Simulation summary

Q: What does r²SCAN give for InGa4Sb5 (R3m) (-1.2% biaxial strain in the (0001) plane)?
A: The strain perpendicular to the (0001) plane is 0.569 %.

Q: What does r²SCAN give for Zr₃S (I4̄, no. 82)?
A: The bulk modulus K is 121 GPa.

Task: estimate the HSE06 result for AlIn₅P₄As₂ (P3m1, no. 156) (+1.6% equibiaxial strain in (0001)) (remark: without LO-TO splitting).
Answer: highest phonon wavenumber at q = 0 (without LO–TO splitting) 426 cm-1

Q: What does r²SCAN+rVV10 with HSE06 band edges give for SnS on MoSi2N4?
A: The conduction-band offset (SnS minus MoSi₂N₄) is 0.715 eV.

Q: What does HSE06 give for La₂SeF₄ (P4₂/mnm, no. 136)?
A: The theoretical E_g^dir is 4.56 eV and the theoretical energy gap including spin-orbit interaction is 4.55 eV.

Q: What does r²SCAN give for Ru₃Zr₅ (P4/mmm, no. 123)?
A: The lightness in the CIE L*a*b* color space is 79, the CIELAB a* is -1, the CIE b* is -1 and the CIE 1976 a,b chroma is 2.

Task: estimate the r²SCAN result for LaAgOSe (P4/nmm).
Answer: root-mean-square displacement of Ag along one axis at 0 K 0.050 angstrom, root-mean-square displacement of La along one axis at 0 K 0.034 angstrom, root-mean-square displacement of O along one axis at 0 K 0.057 angstrom and root-mean-square displacement of Se along one axis at 0 K 0.044 angstrom

Task: estimate the GGA-PBEsol result for VScSi(001) (P4/nmm, no. 129).
Answer: E_vac − E_F 2.88 eV

Q: What does r²SCAN give for MgCdSi2As4 (I-4)?
A: The dimensionless Fröhlich coupling strength for electrons is 0.188, the electron-polaron binding energy E_b is 6.5 meV, the electron polaron effective mass is 0.26 mₑ, the Fröhlich α (holes) is 0.217, the hole polaron stabilization energy is 7.5 meV and the effective mass of the hole polaron is 0.29 mₑ.

Task: estimate the r²SCAN result for S on O's site next to Zn on Ga's site in β-Ga2O3 (C2/m) (remark: S_O(+4) may not be converged; the host may rearrange around S_O(+4)).
Answer: binding energy E_b (positive means attraction) for S_O[4+] + Zn_Ga[-] → (S_O-Zn_Ga)[3+] 2.20 eV

Q: What does r²SCAN + spin-orbit coupling give for CB electrons in PtAsP (P2₁3, no. 198) (remark: The undoped crystal's own electrons and holes change the coefficient by 10 μV/K or more up to 10¹⁹ per cm³ at 900 K, and the second set's often at heavier doping and lower temperature too. Those values hang on the gap, and on giving electrons and holes the same relaxation time. r2SCAN usually makes a gap too narrow. HSE06 gives these bands a gap of 1.10 eV)?
A: The maximum power factor divided by relaxation time at room temperature is 16 ×10¹⁰ W/(m K² s), the maximum power factor divided by relaxation time at 600 K is 50 ×10¹⁰ W/(m K² s) and the maximum power factor divided by relaxation time at 900 K is 92 ×10¹⁰ W/(m K² s).

Q: What does GGA-PBEsol give for the (112) surface of Pd2AgHg (I4/mmm)?
A: The E_vac − E_F is 4.86 eV.

Q: What does r²SCAN+rVV10 give for a-Ta₁₆Si₆Al₄.₇Ti₄.₇O₆₈.₆ (remark: a learned potential made the glass)?
A: The site-averaged Al Born charge is 3.21 e, the site-averaged O Born charge is -2.22 e, the site-averaged Si Born charge is 3.81 e, the site-averaged Ta Born charge is 5.76 e and the site-averaged Ti Born charge is 4.75 e.

Task: estimate the r²SCAN+rVV10 result for C₄H₆F₄Li₂N₂O₁₁S₄ (P1̄, no. 2).
Answer: NN C–H separation 1.08 angstrom, NN C–O separation 1.21 angstrom, NN S–O separation 1.42 angstrom, NN N–S separation 1.56 angstrom, NN S–F separation 1.58 angstrom and NN Li–O separation 1.90 angstrom

Q: What does GGA-PBEsol give for Zn₂PdAgTi₈ (I4/mmm, no. 139)?
A: The density of states within about 0.4 eV of the Fermi energy is 0.769 states/eV per atom.

Q: What does r²SCAN with HSE06 band edges give for substitutional Nb on the Ti site in cubic Ti₃Zn₂O₈ (remark: further charges may be stable)?
A: The (+/0) charge transition level above the VBM is 4.04 eV.

Task: estimate the r²SCAN+rVV10 result for R3m BaTiO3(11-20) on I-42d ZnGeAs2(110).
Answer: ideal work of separation 1.06 J m⁻², shortest film–substrate distance 1.88 angstrom and interfacial dipole -1.74 eV

Task: estimate the r²SCAN with HSE06 band edges result for N on O's site in BaAg2O2 (I41/amd) (in equilibrium with the phases into which the crystal would decompose).
Answer: ΔH_f (E_F = E_VBM + E_g/2) 4.54 eV

Q: What does GGA-PBEsol give for MoPb₃O₆ (C2/m, no. 12)?
A: The hole conductivity effective mass (directional harmonic mean) is 0.546 mₑ and the median ħω of optical transitions is 3.913 eV.

Q: What does r²SCAN shifted to the HSE06 gap + spin-orbit coupling give for Pa₂SrRb₂O₇ (I4/mmm, no. 139)?
A: The index of refraction at 589 nm for light polarized perpendicular to the c-axis is 1.85 and the index of refraction along c at a wavelength of 589 nm is 1.90.

Task: estimate the r²SCAN with HSE06 band edges result for substitutional Mn on the Cu site in CuY₃GeS₇ (P6₃, no. 173) (under the most favorable growth conditions for the defect) (remark: further charges may be stable).
Answer: defect formation energy at the valence band maximum (q = 0) 1.70 eV, defect formation energy at the valence band maximum (q = -1) 4.09 eV and defect formation energy at the valence band maximum (q = -2) 6.99 eV

Q: What does r²SCAN+rVV10 give for GdFeO3-type SrRuO₃(010) on tetragonal TiAl(110)?
A: The ideal work of separation is 5.40 J m⁻², the shortest film–substrate distance is 1.80 angstrom and the work function difference (SrRuO₃ minus TiAl) is 0.717 eV.

Task: estimate the r²SCAN+U result for AlFeY₂O₆ (P2₁/c, no. 14) (remark: without LO-TO splitting).
Answer: highest phonon wavenumber at q = 0 (without LO–TO splitting) 697 cm-1

Task: estimate the r²SCAN+rVV10 result for Ca₃Sr₃As₄P₂ (P6̄2m, no. 189).
Answer: cell volume per atom 27.5 A^3/atom

Task: estimate the HSE06 + spin-orbit coupling result for Ga₄La₃Cl (I4/mcm, no. 140).
Answer: intrinsic σ/τ at room temperature 160 ×10¹⁸ per Ω m s, intrinsic σ/τ at 600 K 160 ×10¹⁸ per Ω m s and intrinsic σ/τ at 900 K 150 ×10¹⁸ per Ω m s

Q: What does r²SCAN give for Hg₂NaF₅ (Cmcm, no. 63)?
A: The E_above_hull is 48 meV atom⁻¹, the cohesive energy is 2.70 eV per atom, the theoretical density is 6.05 g/cc and the ΔE_f with SOC is -1.886 eV per atom.

Q: What does r²SCAN+rVV10 give for C₁₈H₂₀CuN₄O₆ (P1̄, no. 2)?
A: The second-order elastic constant C24 is -1.1 GPa, the second-order elastic constant C25 is -2.6 GPa, the second-order elastic constant C26 is 0.7 GPa, the second-order elastic constant C34 is -2.4 GPa, the second-order elastic constant C35 is -9.0 GPa and the second-order elastic constant C36 is 3.0 GPa.

Q: What does r²SCAN give for 3c-Fe₇Se₈?
A: The mean Bader atomic volume of iron is 11.3 Å3 and the mean Bader atomic volume of selenium is 24.6 Å3.

Task: estimate the r²SCAN result for Sc₃SiTe₂ (C2/m, no. 12).
Answer: modulus of elasticity in shear 44.7 GPa, Young modulus 110 GPa, Poisson ratio (ν) 0.24, theoretical density 4.84 g/cc, bulk modulus −V(∂P/∂V) 69.9 GPa and universal anisotropy 0.45

Q: What does r²SCAN with hybrid band edges give for the 1L WSe₂/B₀.₇La₀.₃O₁.₅ interface (remark: a learned potential made the glass; this method failed its lab check)?
A: The conduction-band offset (B₀.₇La₀.₃O₁.₅ minus WSe₂) is 2.69 eV and the valence-band offset (WSe₂ minus B₀.₇La₀.₃O₁.₅) is 3.142 eV.

Task: estimate the r²SCAN+U result for Rh₄Cu₃YO₁₂ (Im3̄, no. 204).
Answer: mean Bader charge on yttrium atoms 2.26 e, mean Bader charge on copper atoms 1.20 e, mean Bader charge on rhodium atoms 1.60 e and mean Bader charge on oxygen atoms -1.02 e

Task: estimate the r²SCAN result for ZnMg₅O₆ (C2/m, no. 12) (calculated at 600 K).
Answer: median mean free path (MFP) of heat-conducting phonons 23 nm, median phonon group velocity (heat-carrying modes) 5.2 km/s and median relaxation time τ of the heat carriers 4.2 ps